First-principles data

## BaV5O8 (barium vanadium oxide) in P4/m
PET-MAD-S 1.6 (machine-learned potential) results
volume of the conventional unit cell: 151.2 Å³
number of atoms in the cell: 14